According to DFT-PBE, Al2 Li1 in I4/mmm, tetragonal has a formation energy of -0.09 eV/atom.
At the WC level, β-AlPt shows a density of states within about 0.2 eV of the Fermi level of 0.330 states/eV per atom.